According to r2SCAN+rVV10, Na2O (Fm-3m) has a cell volume V (12 atoms) of 164.4 Å³.
According to PBEsol, barium titanium trisulfide (Amm2) has a conventional cell volume of 218.1 Å³ and a number of atoms in the cell of 10.